DFT results

compound, symmetry, method, magnetic moment per atom [Bohr magnetons per atom]
UNi4In intermetallic, F-43m, PBEsol+SOC, 0.01